Calculated properties

With r2SCAN, we obtain for trigonal NiAlSi2 [P3m1, no. 156] a plasma frequency anisotropy (ωp,max − ωp,min) of 4.97 eV.